Simulation summary

| compound | symmetry | case | method | remark | lattice thermal conductivity κ$_{L}$ of an individual 100 nm crystallite along the a axis [W/m-K] | b-axis lattice thermal conductivity of a single 100 nm grain [W/m-K] | single-grain lattice thermal conductivity κ$_{l}$ (c axis, 100 nm grain) [W/m-K] |
|---|---|---|---|---|---|---|---|
| CrTeSe$_{4}$ | P2/m | at T = 300 K | r2SCAN+rVV10 | metallic, and in good metals electrons carry most of the heat; the lattice part leaves out scattering by electrons, so may be too high | 0.83 | 8.4 | 6.0 |
| Al$_{3}$O$_{3}$N | R$\bar{3}$m | at T = 600 K | r²SCAN | - | 12 | 12 | 14 |
| Cs2Co3S4 | Ibam | at 300 K | r²SCAN | - | 2.1 | 2.0 | 0.86 |
| CsNdO$_{2}$ | P6$_{3}$/mmc | at T = 300 K | r²SCAN | - | 4.9 | 4.9 | 2.6 |